Simulation summary

r2SCANh run on ZnTiO3 [P21/c] finished: net moment = 0.00 μB per formula unit
r²SCAN run on B7C10N3 [P-4m2] finished: total magnetic moment per formula unit = 0.00 μB
r²SCAN run on CaMgU2O8 [C2/m] finished: net magnetic moment = 0.00 μB/formula unit
HSE run on Zn2Al2InMnS8 [C2/m] (remark: another spin order may be lower) finished: total spin moment = 4.00 μB per formula unit
r²SCAN run on VFe3B4 [Pmm2] finished: total spin moment = 6.2 μB per formula unit
HSE run on KAgZnTe2 [I-4m2] finished: magnetic moment = 0.00 μB/formula unit
HSE12 run on Mn3Sn2 [Pnma] finished: net moment per formula unit = 12.76 μB
r2SCAN+D3 run on La4FeSb2S10 [Pbcm] (remark: in its own antiferromagnetic order) finished: net magnetic moment = 0.00 μB per formula unit
r2SCAN+rVV10 run on Ga2SnSiS6 [P1] finished: net magnetic moment per formula unit = 0.00 μB
r²SCAN run on CoNi2Si6 [P-3m1] finished: magnetic moment = 0.00 μB/formula unit
r²SCAN run on Cu7PbSn [P4/nmm] finished: total spin moment per formula unit = 0.00 μB
HSE run on HgBeTe2 [I-42d] finished: total spin moment per formula unit = 0.00 μB